{"formula": "Na3CuAgAuC6", "sg": "Cm", "xc": "HSE06", "mean bond length at the Ag site for 2-fold coordination [angstrom]": 2.045, "mean bond length at the Cu site for 2-fold coordination [angstrom]": 1.861}